K2AcNp3O12 [R-3m] | DFT (r2SCAN) | size of the spin moment per neptunium atom with spin-orbit interaction included 0.55 Bohr magnetons | total spin magnetic moment with spin-orbit coupling 1.88 μB per formula unit
Cs3Nb2I9 [P63/mmc] | r²SCAN+rVV10 | size of the spin moment per niobium atom with spin-orbit interaction included 0.63 Bohr magnetons
KNpF6 [R-3m] | r²SCAN+U | size of the spin moment per neptunium atom with spin-orbit interaction included 1.67 Bohr magnetons | total spin magnetic moment with spin-orbit coupling 1.90 μB per formula unit
orthorhombic HfCr$_6$Ge$_6$ [No. 38] | DFT (r2SCAN) | size of the spin moment per chromium atom with spin-orbit interaction included 2.48 Bohr magnetons
rhombohedral CrHf$_3$S$_6$ [No. 148] | DFT (r2SCAN) | size of the spin moment per chromium atom with spin-orbit interaction included 3.52 Bohr magnetons
EuBi2O4Cl [P4/mmm] | DFT (r2SCAN) | size of the spin moment per europium atom with spin-orbit interaction included 5.97 Bohr magnetons
tetragonal RhPdPt$_6$ [No. 123] | DFT (r2SCAN) | size of the spin moment per rhodium atom with spin-orbit interaction included 0.82 Bohr magnetons | size of the spin moment per palladium atom with spin-orbit interaction included 0.17 Bohr magnetons | size of the spin moment per platinum atom with spin-orbit interaction included 0.26 Bohr magnetons | total spin magnetic moment with spin-orbit coupling 2.44 μB per formula unit
monoclinic Cu$_2$AuF$_8$ [No. 12] | r²SCAN+rVV10 | size of the spin moment per copper atom with spin-orbit interaction included 0.41 Bohr magnetons | total spin magnetic moment with spin-orbit coupling 1.01 μB per formula unit
cubic Pa$_3$PuO$_8$ [No. 221] | r²SCAN+U | size of the spin moment per protactinium atom with spin-orbit interaction included 0.06 Bohr magnetons | size of the spin moment per plutonium atom with spin-orbit interaction included 4.23 Bohr magnetons | total spin magnetic moment with spin-orbit coupling 5.01 μB per formula unit
cubic Cu$_3$Al$_4$PaO$_{12}$ [No. 204] | DFT (r2SCAN) | size of the spin moment per copper atom with spin-orbit interaction included 0.47 Bohr magnetons | total spin magnetic moment with spin-orbit coupling 2.00 μB per formula unit
monoclinic Na$_2$PaTiS$_4$ [No. 10] | DFT (r2SCAN) | size of the spin moment per protactinium atom with spin-orbit interaction included 0.84 Bohr magnetons | size of the spin moment per titanium atom with spin-orbit interaction included 1.27 Bohr magnetons
triclinic Li$_3$FeIrO$_5$ [No. 2] | r²SCAN+U | size of the spin moment per iron atom with spin-orbit interaction included 3.90 Bohr magnetons
trigonal NiNpMoO$_6$ [No. 163] | r²SCAN+U | size of the spin moment per nickel atom with spin-orbit interaction included 1.65 Bohr magnetons | size of the spin moment per neptunium atom with spin-orbit interaction included 1.27 Bohr magnetons | size of the spin moment per molybdenum atom with spin-orbit interaction included 1.04 Bohr magnetons | total spin magnetic moment with spin-orbit coupling 0.93 μB per formula unit
orthorhombic Ti$_2$Sn [No. 62] | DFT (r2SCAN) | size of the spin moment per titanium atom with spin-orbit interaction included 0.63 Bohr magnetons
monoclinic RbSr$_2$PuBr$_8$ [No. 10] | r²SCAN+rVV10 | size of the spin moment per plutonium atom with spin-orbit interaction included 4.65 Bohr magnetons | total spin magnetic moment with spin-orbit coupling 4.86 μB per formula unit
rhombohedral NaLi$_2$NpBr$_6$ [No. 146] | r²SCAN+rVV10 | size of the spin moment per neptunium atom with spin-orbit interaction included 3.63 Bohr magnetons